Calculated properties

r2SCAN with HSE06 band edges predicts that Mo_Sm in beta-RbSmMo2O8 has a number of unpaired electrons outside 4f shells in charge state +3 of 0.00, a number of unpaired electrons outside 4f shells in charge state +2 of 1, a number of unpaired electrons outside 4f shells in charge state +1 of 2, a number of unpaired electrons outside 4f shells in charge state 0 of 3 and a number of unpaired electrons outside 4f shells in charge state -1 of 2. r2SCAN with HSE06 band edges predicts that Tm_La in lanthanum oxyselenide (P-3m1) has a number of unpaired electrons outside 4f shells in charge state +1 of 1, a number of unpaired electrons outside 4f shells in charge state 0 of 0.00 and a number of unpaired electrons outside 4f shells in charge state -1 of 1. r2SCAN with HSE06 band edges gives Ho_Ca in Sr6CaZr(BO3)6 (R-3) (remark: further charges may be stable) a number of unpaired electrons outside 4f shells in charge state +1 of 0.00 and a number of unpaired electrons outside 4f shells in charge state 0 of 1. r2SCAN+rVV10 with HSE06 band edges predicts that Tb_K in CsKZrS3 (cesium potassium zirconium sulfide) (C2/c) (remark: further charges may be stable) has a number of unpaired electrons outside 4f shells in charge state +2 of 0.00 and a number of unpaired electrons outside 4f shells in charge state +1 of 1. r2SCAN with HSE06 band edges gives Dy on Zn's site in Zn2Ti3O8 (P4332) (remark: further charges may be stable) a number of unpaired electrons outside 4f shells in charge state +1 of 0.00 and a number of unpaired electrons outside 4f shells in charge state 0 of 1.